Task: estimate the PBEsol + spin-orbit coupling result for LaHf₂Ir₂ (I4/mmm).
Answer: phonon energy below which half of the resistivity at 77 K lies 8.5 meV

Task: estimate the r2SCAN result for HfAuGa (P6̄m2).
Answer: phonon energy below which half of the resistivity at 77 K lies 10 meV

Q: What does PBEsol + spin-orbit coupling give for Mg₂RhAu (P4/mmm)?
A: The phonon energy below which half of the resistivity at 77 K lies is 8.6 meV.

Task: estimate the r2SCAN result for YScAu₄ (P4/mmm).
Answer: phonon energy below which half of the resistivity at 77 K lies 8.7 meV

Task: estimate the r2SCAN result for Pd₅HgAs (P4/mmm).
Answer: phonon energy below which half of the resistivity at 77 K lies 11 meV

Q: What does PBEsol + spin-orbit coupling give for TaV₄W (F4̄3m)?
A: The phonon energy below which half of the resistivity at 77 K lies is 16 meV.

Task: estimate the r2SCAN result for BaZn3 (Pmmn).
Answer: phonon energy below which half of the resistivity at 77 K lies 8.0 meV

Task: estimate the r2SCAN result for Ba2Mg16Al (R3m).
Answer: phonon energy below which half of the resistivity at 77 K lies 14 meV